Calculated properties

## WMoO$_5$ in #51
PBEsol results
conventional cell volume (14 atoms): 167.2 Å³

## HfZrSe$_4$ in #166
PBE results
conventional cell volume (hexagonal axes): 401.3 Å³
number of formula units Z: 3

## InAl3P4 in Amm2
PBEsol results
conventional cell volume: 345.4 Å³
number of atoms in the cell: 16

## La$_2$CuAu in #38
PET-MAD-S 1.6 (machine-learned potential) results
conventional cell volume (Z = 2): 209.4 Å³
volume per atom: 26.17 Å³

## Ta4CSb2P in P-3m1
OFR2 results
conventional cell volume: 136.9 Å³
number of atoms in the cell: 8
volume per atom: 17.11 Å³

## ZrGeSi2O8 in P3
PBE results
conventional cell volume: 231.6 Å³
number of atoms in the cell: 12

## Zr$_2$CoSb in #11
HSE06 results
conventional cell volume (8 atoms): 156.5 Å³

## Co$_2$CuAl$_3$ in #12
MACE-MPA-0 (machine-learned potential) results
conventional cell volume: 288.7 Å³
number of atoms in the cell: 24
volume per atom: 12.03 Å³

## Al$_3$P$_2$As in #44
PBEsol results
conventional cell volume: 254.9 Å³
number of atoms in the cell: 12

## Li$_2$Ba$_3$CuAs$_3$ in #156
r2SCAN results
conventional cell volume (9 atoms): 237.9 Å³

## Sc$_3$CuIn$_3$Si$_2$ in #189
HSE06 results
conventional cell volume: 173.1 Å³
number of atoms in the cell: 9

## B$_2$SeS$_2$ in #122
r2SCAN+rVV10 results
conventional cell volume (Z = 16): 1604 Å³
volume per atom: 20.05 Å³

## K$_3$AlF$_6$ in #87
r2SCAN results
conventional cell volume: 307.5 Å³
number of atoms in the cell: 20

## TiCu$_6$Al$_6$ in #71
r2SCAN results
conventional cell volume: 351.8 Å³
number of atoms in the cell: 26

## Ba2Ag2CdTe2SeF2 in Imm2
r2SCAN results
conventional cell volume (20 atoms): 524.8 Å³
volume per atom: 26.24 Å³

## Cd3Hg3SSe5 in P3m1
vdW-DF-cx results
conventional cell volume: 348.4 Å³
number of formula units Z: 1

## B$_{37}$N$_{35}$ in #1
r2SCAN results
conventional cell volume (72 atoms): 674.6 Å³
volume per atom: 9.370 Å³

## ScWO4 in Cmmm
r2SCAN+U results
conventional cell volume (Z = 2): 140.4 Å³

## Te$_8$S in #5
r2SCAN+rVV10 results
conventional cell volume: 593.6 Å³
number of formula units Z: 2

## Ta$_3$VO$_{10}$ in #6
LDA results
conventional cell volume (Z = 1): 182.0 Å³
volume per atom: 13.00 Å³

## Ag$_2$InGaS$_4$ in #82
r2SCAN+rVV10 results
conventional cell volume: 363.2 Å³
number of formula units Z: 2

## IrCu$_3$Al$_6$ in #156
PET-OMAD-S (machine-learned potential) results
conventional cell volume: 148.4 Å³
number of formula units Z: 1

## Cr$_2$SeCl$_2$ in #194
r2SCAN+rVV10 results
conventional cell volume: 206.3 Å³
number of atoms in the cell: 10

## Rb$_2$ZrBr$_4$Cl$_2$ in #139
r2SCAN+rVV10 results
conventional cell volume: 567.5 Å³
number of formula units Z: 2